{"compound": "monoclinic BaSnP2S6", "space_group": "Pc", "method": "r2SCAN+rVV10", "net moment [μB/formula unit]": 0.00}
{"compound": "Mn5Al3", "space_group": "Im-3m", "method": "DFT-HSE06", "remark": "another spin order may be lower", "net moment [μB/formula unit]": 19.64}
{"compound": "Li3BiNi2O6", "space_group": "C2/m", "method": "PBE+U", "remark": "another spin order may be lower", "net moment [μB/formula unit]": 4.00}
{"compound": "Cu16Cd8Sn7ReTe16S16", "space_group": "Fmm2", "method": "r2SCAN+rVV10", "remark": "the magnetic order is undecided", "net moment [μB/formula unit]": 0.99}
{"compound": "hexagonal Hf12PbGe4C6Bi", "space_group": "P-6", "method": "DFT-r2SCAN", "net moment [μB/formula unit]": 0.00}
{"compound": "Fe2B2O5", "space_group": "P-1", "method": "DFT (LDA)", "remark": "in its own antiferromagnetic order", "net moment [μB/formula unit]": 0.00}
{"compound": "Sc3Ni8Sn", "space_group": "P3m1", "method": "DFT-r2SCAN", "net moment [μB/formula unit]": 0.00}
{"compound": "tetragonal AgNi2VS4", "space_group": "P-42m", "method": "DFT-r2SCAN", "remark": "other calculations of this phase find no net moment", "net moment [μB/formula unit]": 2.0}
{"compound": "tetragonal Lu5Ni2Sb", "space_group": "I4/mcm", "method": "DFT-r2SCAN", "net moment [μB/formula unit]": 0.00}
{"compound": "orthorhombic Mg2NiGaO5", "space_group": "Ima2", "method": "PBE+U", "remark": "another spin order may be lower", "net moment [μB/formula unit]": 1.00}
{"compound": "PbF2", "space_group": "P42/mnm", "method": "DFT-PBE", "net moment [μB/formula unit]": 0.00}
{"compound": "SiAs2Se7", "space_group": "P63mc", "method": "r2SCAN+rVV10", "net moment [μB/formula unit]": 0.00}
{"compound": "hexagonal MgB", "space_group": "P63/mmc", "method": "DFT-r2SCAN", "net moment [μB/formula unit]": 0.00}
{"compound": "monoclinic Cs2EuF5", "space_group": "C2/m", "method": "DFT-r2SCAN", "net moment [μB/formula unit]": 6.0}
{"compound": "hexagonal KNiO3", "space_group": "P63/mmc", "method": "DFT-r2SCAN", "net moment [μB/formula unit]": 1.0}
{"compound": "tetragonal W7Ge", "space_group": "P4/mmm", "method": "DFT-r2SCAN", "net moment [μB/formula unit]": 0.00}
{"compound": "hexagonal LaHg2", "space_group": "P6/mmm", "method": "DFT-r2SCAN", "net moment [μB/formula unit]": 0.22}
{"compound": "Fe2RhAu", "space_group": "C2/m", "method": "DFT-PBEsol", "remark": "another spin order may be lower", "net moment [μB/formula unit]": 6.54}
{"compound": "tetragonal Mn3IrC", "space_group": "P-4m2", "method": "DFT-r2SCAN", "net moment [μB/formula unit]": 0.00}
{"compound": "tetragonal MnFePtNi", "space_group": "P4mm", "method": "DFT-r2SCAN", "remark": "another spin order may be lower", "net moment [μB/formula unit]": 8.10}
{"compound": "Cs2Li5Zn2Cl11", "space_group": "R3", "method": "DFT-r2SCAN", "net moment [μB/formula unit]": 0.00}
{"compound": "orthorhombic Zn2CrS4", "space_group": "Pmn21", "method": "r2SCAN+rVV10", "net moment [μB/formula unit]": 0.00}
{"compound": "monoclinic Fe3InO6", "space_group": "Pc", "method": "DFT-r2SCAN", "net moment [μB/formula unit]": 0.00}
{"compound": "wurtzstannite Cu2MnGeSe4", "method": "DFT-r2SCAN", "net moment [μB/formula unit]": 0.00}
{"compound": "Ni2TiO4", "space_group": "Fd-3m", "method": "DFT-r2SCAN", "net moment [μB/formula unit]": 4.00}
{"compound": "orthorhombic MnRh2IrO8", "space_group": "Cmmm", "method": "r2SCAN+U", "net moment [μB/formula unit]": 1.50}
{"compound": "orthorhombic Sr6Ti3MoO14", "space_group": "Pmm2", "method": "r2SCAN+U", "net moment [μB/formula unit]": 0.00}
{"compound": "orthorhombic AcNi2Ge", "space_group": "Pnma", "method": "DFT-r2SCAN", "net moment [μB/formula unit]": 0.00}
{"compound": "monoclinic Y6Pd2S", "space_group": "P21/c", "method": "DFT-r2SCAN", "net moment [μB/formula unit]": 1.5}
{"compound": "monoclinic Tm3ScTe6", "space_group": "C2/m", "method": "PBE0", "remark": "4f moments left out", "net moment [μB/formula unit]": 0.00}
{"compound": "rhombohedral K3CuS2", "space_group": "R-3c", "method": "HSEsol", "net moment [μB/formula unit]": 0.00}
{"compound": "cubic Li3PS4", "space_group": "I-43m", "method": "DFT-PBE", "net moment [μB/formula unit]": 0.00}